PbGe$_{3}$Te$_{4}$ in R3m, rhombohedral | PBEsol | cell volume V (hexagonal axes, 24 atoms) 688.8 Å³
Ti$_{2}$Ta$_{6}$O$_{11}$ in P$\bar{3}$m1, trigonal | PBE | cell volume V 236.7 Å³ | number of atoms in the cell 19
V2RuN in R3m | r²SCAN | cell volume V (hexagonal axes) 133.3 Å³ | number of formula units Z 3
B19 TiAu in Pmma | r²SCAN | cell volume V 67.63 Å³ | number of formula units Z 2
Li$_{2}$CaBi$_{2}$ in I4/mmm, tetragonal | r²SCAN | cell volume V 517.8 Å³ | number of formula units Z 4 | volume per atom 25.89 Å³
Sn7Ge3Si2 in P3m1 | PET-MAD-S 1.6+D3(BJ) (machine-learned potential) | cell volume V (Z = 1) 350.1 Å³ | volume per atom 29.17 Å³
ordered Ti$_{1.5}$Hf$_{1.5}$C$_{2}$ in P3m1, trigonal | optPBE-vdW | cell volume V (10 atoms) 140.6 Å³
SnPtS2SeTe in Cm | r2SCAN+D3(BJ) | cell volume V 280.5 Å³ | number of atoms in the cell 12 | volume per atom 23.38 Å³
Al$_{4}$SnAs$_{2}$Se in I$\bar{4}$2m, tetragonal | r2SCAN0 | cell volume V 390.2 Å³ | number of formula units Z 2
SrPt$_{3}$Si$_{2}$ in P6/mmm, hexagonal | TM | cell volume V 103.9 Å³ | number of atoms in the cell 6 | volume per atom 17.32 Å³
ZrTiSn$_{2}$S$_{8}$ in P2, monoclinic | LDA | cell volume V 247.8 Å³ | number of formula units Z 1 | volume per atom 20.65 Å³
ZrNiAl-type YPdAl | r²SCAN | cell volume V (9 atoms) 178.7 Å³
Li$_{2}$Zr$_{3}$N$_{4}$ in P6$_{3}$mc, hexagonal | r²SCAN | cell volume V 199.4 Å³ | number of formula units Z 2
Ni$_{4}$Sn$_{3}$Si in Pm, monoclinic | PBEsol | cell volume V 121.8 Å³ | number of formula units Z 1
BaSn$_{2}$Te$_{3}$ in P$\bar{3}$m1, trigonal | PET-OMat-S (machine-learned potential) | cell volume V 220.7 Å³ | number of atoms in the cell 6
Ag$_{6}$InSn in P$\bar{6}$m2, hexagonal | PET-OMAD-S (machine-learned potential) | cell volume V 143.4 Å³ | number of formula units Z 1